## orthorhombic Zr₃NiO [Cmcm]
r2SCAN meta-GGA results
mean density of states in a window of roughly ±0.2 eV centred on EF: 0.658 states/eV per atom

## rhombohedral C₂GeSi [R3m]
mBEEF results
mean density of states in a window of roughly ±0.2 eV centred on EF: 0.219 states/eV per atom

## orthorhombic Mg₂ZnTe₃ [Immm]
DFT (PBEsol) results
mean density of states in a window of roughly ±0.2 eV centred on EF: 0.283 states/eV per atom

## SrAg2Al3 [P6/mmm], on the lattice of SrPd2Al3
DFT-LDA results
mean density of states in a window of roughly ±0.2 eV centred on EF: 0.285 states/eV per atom

## orthorhombic MgSnZn₃O₅ [Imm2]
DFT-LDA results
mean density of states in a window of roughly ±0.2 eV centred on EF: 0.035 states/eV per atom

## tetragonal RhPdZnAl [P4mm], at 12 GPa
DFT-LDA results
mean density of states in a window of roughly ±0.2 eV centred on EF: 0.269 states/eV per atom
Fermi velocity averaged over the Fermi surface: 6.420 10⁵ m/s

## tetragonal NbW₄Mo₅ [P4/mmm]
BLYP results
remark: doubtful
mean density of states in a window of roughly ±0.2 eV centred on EF: 0.627 states/eV per atom

## orthorhombic Mn₃Ir₄Ga [Pmmm], -1.6% biaxial strain in the (001) plane
HSE06 hybrid DFT results
mean density of states in a window of roughly ±0.2 eV centred on EF: 0.410 states/eV per atom
spin polarisation near the Fermi level: 38.48 %
highest spin moment of any atom: 3.898 Bohr magnetons

## rhombohedral AuVO₂ [R3̄m], at 15 GPa
DFT (PBEsol) results
mean density of states in a window of roughly ±0.2 eV centred on EF: 0.623 states/eV per atom
Fermi velocity averaged over the Fermi surface: 3.243 10⁵ m/s

## tetragonal Rh₂AgGa₃ [P4/mmm]
HSE06 hybrid DFT results
remark: doubtful: it relaxed to a cell whose proportions differ from the given one's by over 8%
mean density of states in a window of roughly ±0.2 eV centred on EF: 0.320 states/eV per atom

## orthorhombic LaCo₃Pd₂ [Cmmm]
r2SCAN+SOC results
mean density of states in a window of roughly ±0.2 eV centred on EF: 0.854 states/eV per atom
highest spin moment of any atom: 1.836 Bohr magnetons
magnitude of the largest atomic orbital magnetic moment: 0.085 Bohr magnetons

## tetragonal YZrGe [P4/nmm]
vdW-DF3-opt2 results
mean density of states in a window of roughly ±0.2 eV centred on EF: 0.879 states/eV per atom

## rhombohedral ScAuTe₂ [R3̄m], on the lattice of ScInTe2
r2SCAN meta-GGA results
mean density of states in a window of roughly ±0.2 eV centred on EF: 0.206 states/eV per atom
Fermi velocity averaged over the Fermi surface: 3.239 10⁵ m/s
second-order elastic constant C11: 32.44 GPa
second-order elastic constant C12: 32.70 GPa
second-order elastic constant C13: 6.84 GPa
second-order elastic constant C33: 29.52 GPa

## CuHfN2 [I41/amd]
HSE06 hybrid DFT results
mean density of states in a window of roughly ±0.2 eV centred on EF: 0.229 states/eV per atom

## Ti2Al [P63/mmc]
HSE06 hybrid DFT results
mean density of states in a window of roughly ±0.2 eV centred on EF: 0.606 states/eV per atom

## tetragonal Fe₄PtMn₄ [I4/mmm]
DFT (PBEsol) results
mean density of states in a window of roughly ±0.2 eV centred on EF: 1.321 states/eV per atom
spin polarisation near the Fermi level: -6.66 %
highest spin moment of any atom: 1.405 Bohr magnetons

## Y2Zn2Cd [P4/mbm], on the lattice of Y2Zn2In
r2SCAN+rVV10 results
remark: doubtful
mean density of states in a window of roughly ±0.2 eV centred on EF: 0.910 states/eV per atom

## tetragonal PtCd₃ [P4/mmm]
WC results
mean density of states in a window of roughly ±0.2 eV centred on EF: 0.331 states/eV per atom

## cubic Li₃Tl [Fm3̄m], +0.5% biaxial strain in the (111) plane
MS1 results
mean density of states in a window of roughly ±0.2 eV centred on EF: 0.371 states/eV per atom
Fermi velocity averaged over the Fermi surface: 8.873 10⁵ m/s
E(ε) − E(0): -0.041 meV per atom
half-trace of the in-plane stress tensor (compression negative): 0.373 GPa

## tetragonal Pu₂Au₂In [P4/mbm]
HSE06 hybrid DFT results
remark: not the ground state
mean density of states in a window of roughly ±0.2 eV centred on EF: 0.485 states/eV per atom
spin polarisation near the Fermi level: 7.01 %
highest spin moment of any atom: 4.873 Bohr magnetons

## tetragonal IrNiSb [P4/nmm]
LDA (VWN) results
mean density of states in a window of roughly ±0.2 eV centred on EF: 0.175 states/eV per atom

## trigonal Cr₂NbWN₄ [P3m1]
HSE06 hybrid DFT results
mean density of states in a window of roughly ±0.2 eV centred on EF: 0.215 states/eV per atom

## HfBiTe, sheet, two layers, turned 180°, Te over Bi
rev-vdW-DF2 results
mean density of states in a window of roughly ±0.2 eV centred on EF: 0.468 states/eV per atom
interlayer binding energy Eb of the two sheets: 0.275 J/m^2

## Nb4W2Mo3 [P-3m1]
SOGGA results
mean density of states in a window of roughly ±0.2 eV centred on EF: 0.549 states/eV per atom

## monoclinic Hf₃S₄Te₂ [C2/m]
EV93 results
mean density of states in a window of roughly ±0.2 eV centred on EF: 0.113 states/eV per atom

## trigonal Pb₂GeSi [P3m1], on the lattice of Sn2GeSi
DFT-LDA results
mean density of states in a window of roughly ±0.2 eV centred on EF: 0.224 states/eV per atom

## tetragonal MgRh₃In₂ [P4/mmm], (110) slab, 9.0 Å film
r2SCAN meta-GGA results
mean density of states in a window of roughly ±0.2 eV centred on EF: 0.558 states/eV per atom

## CaCd3 [Pm-3m]
HSE06 hybrid DFT results
mean density of states in a window of roughly ±0.2 eV centred on EF: 0.481 states/eV per atom
Fermi velocity averaged over the Fermi surface: 9.058 10⁵ m/s

## Au2AsSe [R-3m]
r2SCAN meta-GGA results
mean density of states in a window of roughly ±0.2 eV centred on EF: 0.420 states/eV per atom
Fermi velocity averaged over the Fermi surface: 8.543 10⁵ m/s

## cubic MgLu₃O [Pm3̄m]
HSE06 hybrid DFT results
mean density of states in a window of roughly ±0.2 eV centred on EF: 0.448 states/eV per atom
isotropic shear modulus μ (Hill approximation): 51.71 GPa
isotropic Young's modulus in the Voigt–Reuss–Hill (VRH) scheme: 126.3 GPa
second-order elastic constant C11: 129.2 GPa
second-order elastic constant C12: 48.63 GPa
second-order elastic constant C44: 61.13 GPa

## Hf2RhAu3 [P4mm], -1% uniaxial strain along [110]
r2SCAN meta-GGA results
mean density of states in a window of roughly ±0.2 eV centred on EF: 0.420 states/eV per atom
E(ε) − E(0): 1.489 meV per atom
stress along the uniaxial loading direction (positive for tension): -2.604 GPa

## trigonal HfTaS₂Te₂ [P3m1]
HSE03 results
mean density of states in a window of roughly ±0.2 eV centred on EF: 0.463 states/eV per atom